Bi6ZnO7(PO4)2 [C2], Bi self-interstitial, under the most favorable growth conditions for the defect by r²SCAN with HSE06 band edges (remark: further charges may be stable) => formation energy with the Fermi level at midgap 1.67 eV
BiI3 [P-31m], Se at the I position, assuming phase equilibrium with the bulk decomposition products by r²SCAN+rVV10 with HSE06 band edges => formation energy with the Fermi level at midgap 0.82 eV
Ca4TiN4 [P-1], Ti on Ca's site, site 2i at 0.26 0.77 0.52, in the growth that favours it most by r²SCAN with HSE06 band edges (remark: further charges may be stable) => formation energy with the Fermi level at midgap -0.65 eV
K2TeI6 [P2_1/c], Sr at the K position, assuming phase equilibrium with the bulk decomposition products by r²SCAN+rVV10 with HSE06 band edges (remark: further charges may be stable) => formation energy with the Fermi level at midgap 0.37 eV